Simulation summary

We ran r²SCAN+rVV10 on TlHoS$_2$ (R$\bar{3}$m, #166) and found that its energy of formation is -1.74 eV/atom.